First-principles data

formula; symmetry; theory; conventional cell volume [Å³]; number of formula units Z; volume per atom [Å³]
HfZrCl8; P-1, no. 2; PBE+D3(BJ); 548.3; 2; 27.41